Calculated properties

formula	space group	case	functional	adsorption energy E_ads of CO calculated with the HSE06 hybrid functional [eV]
SmZnAsO	P4/nmm	(102) slab	the study of adsorption in HSE06 (starting from r2SCAN's structures)	-0.31
Gd2Zr2O7	Fd-3m	(211) surface	the study of adsorption in HSE06 (starting from r2SCAN's structures)	-0.47
Hf3Nb2Ga3	P63/mcm	(10-12) surface	the study of adsorption in HSE06 (starting from r2SCAN's structures)	-3.495
TlErTe2	R-3m	(0001) surface	the study of adsorption in HSE06 (starting from r2SCAN+rVV10's structures)	-0.06